Computed values

Q: What does r²SCAN give for trigonal Hf6NO (space group P-3, trigonal)?
A: The DOS near EF (about ±0.4 eV) is 0.479 states/eV per atom and the energy difference ΔE with respect to the R-3 ordered configuration is 4.415 meV per atom.

Task: estimate the PBEsol result for Mn substituting for Si (site 2 of 3) in Nb5Si3 (space group Fmmm) (1 in 12).
Answer: DOS near EF (about ±0.4 eV) 0.511 states/eV per atom, electron spin polarization in an energy window around EF -4.80 %, total spin moment ms of the cell 2.516 Bohr magnetons and highest spin magnetic moment among all atomic sites 1.944 Bohr magnetons

Task: estimate the r²SCAN result for monoclinic MgCu2SiS2TeSe (space group Cc, monoclinic).
Answer: DOS near EF (about ±0.4 eV) 0.379 states/eV per atom and configurational energy relative to the ordered Cm structure containing 67% unlike pairs 138.6 meV per atom

Task: estimate the HISS result for Fe substituting for Ru in V5RuGe2 (space group P-4m2) (1 in 4).
Answer: DOS near EF (about ±0.4 eV) 0.381 states/eV per atom

Task: estimate the PBEsol result for Al substituting for Si (site 1 of 2) in Mo4Co4GeSi3 (space group C2) (1 in 9).
Answer: DOS near EF (about ±0.4 eV) 0.727 states/eV per atom

Q: What does LAK give for cubic Ti3Ag (space group Pm-3n, cubic)?
A: The DOS near EF (about ±0.4 eV) is 1.215 states/eV per atom.

Q: What does WC give for hexagonal HfTiN2 (space group P6_3/mmc, hexagonal)?
A: The DOS near EF (about ±0.4 eV) is 0.144 states/eV per atom.

Q: What does LAK give for A15 Mo3Ge?
A: The DOS near EF (about ±0.4 eV) is 0.490 states/eV per atom.

Q: What does PBEsol give for trigonal La6NiSn2 (space group P31m, trigonal)?
A: The DOS near EF (about ±0.4 eV) is 1.183 states/eV per atom.

Task: estimate the r2SCAN+SOC result for monoclinic Hf2ZnN (space group C2/m, monoclinic).
Answer: DOS near EF (about ±0.4 eV) 0.364 states/eV per atom

Q: What does r2SCAN-L give for the neutral point defect V_Ti (site 1 of 2) in orthorhombic HfZrTi2Si8 (space group Pmm2, orthorhombic) (48 atoms per supercell)?
A: The DOS near EF (about ±0.4 eV) is 0.252 states/eV per atom.

Q: What does PBEsol give for Nb2Sn3Pb (space group Fdd2)?
A: The DOS near EF (about ±0.4 eV) is 0.539 states/eV per atom.

Task: estimate the PBEsol result for monoclinic H4FeO2Br2 (space group C2/m, monoclinic) (up-up-down-down spin configuration).
Answer: DOS near EF (about ±0.4 eV) 0.321 states/eV per atom, highest spin magnetic moment among all atomic sites 3.496 Bohr magnetons and energy referenced to the calculation started from parallel spins 0.06 meV per Fe atom

Q: What does r²SCAN give for Ir2CoPdSi2 (space group P3m1) (-3% biaxial strain in the (0001) plane, other dimensions held)?
A: The DOS near EF (about ±0.4 eV) is 0.469 states/eV per atom, the electron spin polarization in an energy window around EF is -23.66 %, the highest spin magnetic moment among all atomic sites is 1.525 Bohr magnetons, the strain energy per atom is 48.27 meV per atom and the average in-plane normal stress (+ tensile, − compressive) is -21.23 GPa.

Task: estimate the HISS result for the point defect Bi_Sn in tetragonal Ba2Ir2SnSi (space group P4mm, tetragonal) (1 out of 4).
Answer: DOS near EF (about ±0.4 eV) 0.466 states/eV per atom

Q: What does r2SCAN+SOC give for orthorhombic W4B3C3 (space group Amm2, orthorhombic) (1/1 superlattice) (remark: doubtful: the cells may differ in a second way, such as a distortion that only some of them made, so their differences needn't come from the stated change)?
A: The DOS near EF (about ±0.4 eV) is 0.350 states/eV per atom.

Task: estimate the r2SCAN+D3(BJ) result for the point defect Si_Se (site 2 of 2) in hexagonal NbSe2 (space group P6_3/mmc, hexagonal) (1 out of 32).
Answer: DOS near EF (about ±0.4 eV) 0.546 states/eV per atom

Task: estimate the PBEsol result for the point defect Fe_Cr (site 2 of 5) in tetragonal Nb3Cr5N4 (space group P4mm, tetragonal) (1 out of 20) (remark: doubtful).
Answer: DOS near EF (about ±0.4 eV) 0.468 states/eV per atom, electron spin polarization in an energy window around EF 9.70 %, total spin moment ms of the cell 7.492 Bohr magnetons and highest spin magnetic moment among all atomic sites 2.021 Bohr magnetons

Q: What does r²SCAN give for Ti2MnSe3S3 (space group Cm)?
A: The DOS near EF (about ±0.4 eV) is 0.257 states/eV per atom, the electron spin polarization in an energy window around EF is 28.95 % and the highest spin magnetic moment among all atomic sites is 3.179 Bohr magnetons.

Task: estimate the r2SCAN+SOC result for the neutral point defect v_N (site 1 of 6) in monoclinic TiVW4N6 (space group Pm, monoclinic) (24 atoms per supercell).
Answer: DOS near EF (about ±0.4 eV) 0.316 states/eV per atom

Q: What does PBEsol give for tetragonal ScBiSe (space group P4/nmm, tetragonal)?
A: The DOS near EF (about ±0.4 eV) is 0.471 states/eV per atom and the highest phonon frequency at q = 0 for the cell used in the calculation is 238.7 1/cm.

Task: estimate the BLYP result for monoclinic PtPdIn (space group C2/m, monoclinic).
Answer: DOS near EF (about ±0.4 eV) 0.359 states/eV per atom

Q: What does OFR2 give for trigonal Ca6CuPtAu (space group P312, trigonal)?
A: The DOS near EF (about ±0.4 eV) is 0.572 states/eV per atom.

Q: What does MS-B86bl give for rock-salt TiC (space group Fm-3m)?
A: The DOS near EF (about ±0.4 eV) is 0.143 states/eV per atom.